Ir3Ta/Al2O3 gate stack | r2SCAN with HSE06 band edges (remark: a learned potential made the glass; doubtful) | hole barrier 3.61 eV
GaN covered by BeHfO3 | r2SCAN with hybrid band edges (remark: a learned potential made the glass) | hole barrier 1.175 eV